Simulation summary

We ran r²SCAN on PbMg(CO3)2 (space group R-3c) and found that its volume of the unit cell (hexagonal axes) is 699.0 Å³ and its number of atoms in the cell is 60.
We ran r²SCAN on SrRuO3 (space group Pnma) and found that its volume of the unit cell is 242.6 Å³ and its number of atoms in the cell is 20.
We ran r2SCANh on BaO3 (space group P-421m) and found that its volume of the unit cell (Z = 2) is 115.5 Å³.
We ran r²SCAN on Mn2Be17 (space group P-6m2) and found that its volume of the unit cell is 160.5 Å³ and its number of atoms in the cell is 19.
We ran r2SCAN+SOC on tetragonal AgNRuSr2 (space group P4/mmm, #123) and found that its volume of the unit cell is 111.5 Å³, its number of atoms in the cell is 5 and its volume per atom is 22.31 Å³.
We ran GGA-PBE on rhombohedral N8Si3Zr3 (space group R3, #146) and found that its volume of the unit cell (hexagonal axes, Z = 3) is 505.1 Å³.
When trigonal C4SiSn (space group P3m1, #156) is calculated with GGA-PBE, the volume of the unit cell is 127.6 Å³, the number of atoms in the cell is 12 and the volume per atom is 10.63 Å³.
When TiO2-II (space group Pbcn) is calculated with SevenNet-l3i5 (machine-learned potential), the volume of the unit cell is 126.3 Å³, the number of formula units Z is 4 and the volume per atom is 10.53 Å³.
When cubic S2Zr (space group Fd-3m, #227) is calculated with r²SCAN, the volume of the unit cell is 1147 Å³ and the number of formula units Z is 16.
When tetragonal BMgNiRh2 (space group P4/mbm, #127) is calculated with r²SCAN, the volume of the unit cell is 241.6 Å³, the number of formula units Z is 4 and the volume per atom is 12.08 Å³.
We ran r2SCAN+rVV10 on wurtzite-derived Mg2N3Sb (space group Cmc21, #36) and found that its volume of the unit cell (Z = 4) is 321.8 Å³.
We ran r²SCAN on otavite (CdCO3) (space group R-3c) and found that its volume of the unit cell (hexagonal axes, Z = 6) is 344.7 Å³.
We ran CHGNet 0.3.0 (machine-learned potential) on anti-CdI2-type Ti2O (space group P-3m1) and found that its volume of the unit cell (3 atoms) is 37.48 Å³.
When monoclinic La2O5Sn2 (space group P21/m, #11) is calculated with r2SCAN+rVV10, the volume of the unit cell is 310.3 Å³, the number of atoms in the cell is 18 and the volume per atom is 17.24 Å³.
We ran PBE+U on RbHg3CoF9 (space group P-6c2) and found that its volume of the unit cell is 557.8 Å³, its number of atoms in the cell is 28 and its volume per atom is 19.92 Å³.
When SnSi2Ge3N8 (space group Pm) is calculated with PET-OMAD-S (machine-learned potential), the volume of the unit cell is 170.9 Å³ and the number of atoms in the cell is 14.
We ran r²SCAN on Zr3ON (space group R-3) and found that its volume of the unit cell (hexagonal axes, Z = 6) is 432.6 Å³.
We ran r²SCAN on monoclinic O9Ru3Sr (space group P21/m, #11) and found that its volume of the unit cell (26 atoms) is 316.9 Å³.
When tetragonal CS2 (space group P42/mnm, #136) is calculated with optB86b-vdW, the volume of the unit cell (6 atoms) is 155.9 Å³ and the volume per atom is 25.99 Å³.
When Ca2SiS4 (space group Pnma) is calculated with r²SCAN, the volume of the unit cell is 690.5 Å³ and the number of formula units Z is 4.
We ran r2SCAN+SOC on D0c AlPt3 and found that its volume of the unit cell (16 atoms) is 235.4 Å³.
We ran r2SCAN+rVV10 on monoclinic AlBr7Se (space group Pc, #7) and found that its volume of the unit cell (18 atoms) is 603.4 Å³.
When monoclinic CuSTeY (space group P21/c, #14) is calculated with SevenNet-0+D3(BJ) (machine-learned potential), the volume of the unit cell (Z = 4) is 333.9 Å³.
We ran rev-vdW-DF2 on trigonal MoSe2Te4W2 (space group P3m1, #156) and found that its volume of the unit cell is 220.1 Å³ and its number of atoms in the cell is 9.